First-principles data

orthorhombic ordered Cd0.25Hg0.75S0.5Te0.5 in Amm2, orthorhombic by WC => calculated VBM–CBM gap 0.0 eV
tetragonal AgSc2La in P4/mmm, tetragonal by r2SCAN meta-GGA (remark: metallic, and in good metals electrons carry most of the heat) => K/G 1.67, longitudinal sound velocity v_L 4.04 km s⁻¹, transverse acoustic velocity 2.33 km s⁻¹, average acoustic velocity 2.59 km s⁻¹, θ_D 262 K, minimum phonon thermal conductivity 0.56 W m⁻¹ K⁻¹
trigonal Al2GaNP2 in P3m1, trigonal by DFT-LDA (remark: doubtful: it includes the strain energy of another functional's geometry) => formation energy per atom -0.5 eV per atom
tetragonal AlRh8 in I4/mmm, tetragonal by r2SCAN meta-GGA => worst-axis resistivity scaling figure of merit ρ_0 × λ 8.61 ×10⁻¹⁶ Ω m², current spin polarisation P 25 %